Ga6SeS5 (Cm), atomically thin sheet, number of layers: 1
functional: PET-OMat-S+D3(BJ) (machine-learned potential)
cleavage energy: 0.3 J/m²

Sb2S3 (R-3m), sheet, 2 layers
functional: r²SCAN+D3(BJ)
cleavage energy: 0.3 J/m²

ZrTe2 (P-3m1), atomically thin sheet, number of layers: 2
functional: PBE+D3(BJ)
cleavage energy: 0.6 J/m²

Ga2SeS (R3m), sheet, 2 layers
functional: MACE-MPA-0+D3(BJ) (machine-learned potential)
cleavage energy: 0.3 J/m²